{"compound": "Al3Ag3Co2", "space_group": "P4/mmm, no. 123", "system": "external pressure of 7.5 GPa", "method": "PBEsol+DMFT", "electronic specific heat coefficient C_el/T [mJ/(mol K²)]": 17.552}
{"compound": "Nb2V5MnSiB4", "space_group": "P4/mcc", "method": "r2SCAN, harmonic", "ratio of the frequencies just above and just below the lowest phonon gap in r2SCAN (1 for a gapless spectrum)": 1.21, "zero-point vibrational energy (ZPVE) from the r2SCAN meta-GGA [meV per atom]": 69.0, "vibrational entropy S_vib at 298 K (r2SCAN) [J/(mol K)]": 212}
{"compound": "TiSi", "space_group": "Cmcm, no. 63", "method": "PBEsol+DMFT", "electronic specific heat coefficient C_el/T [mJ/(mol K²)]": 1.888}
{"compound": "CaHfPt2As2", "space_group": "P63/mmc", "method": "r2SCAN", "energy above the convex hull [meV per atom]": 64, "atomization energy per atom [eV/atom]": 5.36, "total density of states (TDOS) at E_F [per eV per atom]": 0.38, "γ_band [mJ/(mol K²)]": 5.40, "calculated density [g/cm3]": 10.7, "ΔH_f (incl. SOC) [eV/atom]": -1.093}
{"compound": "GaNbZrC", "space_group": "P-6m2, no. 187", "system": "P-6m2 configuration, 0% heteroatomic pairs", "method": "PBEsol+DMFT", "electronic specific heat coefficient C_el/T [mJ/(mol K²)]": 3.304}
{"compound": "IrSr2Ba3", "space_group": "C2/c, no. 15", "method": "r2SCAN+rVV10", "energy above the convex hull [meV per atom]": 60, "atomization energy per atom [eV/atom]": 3.12, "total density of states (TDOS) at E_F [per eV per atom]": 0.88, "γ_band [mJ/(mol K²)]": 12.48, "calculated density [g/cm3]": 4.33, "ΔH_f (incl. SOC) [eV/atom]": -0.079}
{"compound": "Ga4Fe5Si", "space_group": "P4/mmm, no. 123", "system": "with the lattice vectors of Fe5Al4Si", "method": "PBEsol+DMFT", "electronic specific heat coefficient C_el/T [mJ/(mol K²)]": 53.96}
{"compound": "NiCu6", "space_group": "R-3", "method": "PBEsol+DMFT", "electronic specific heat coefficient C_el/T [mJ/(mol K²)]": 7.826}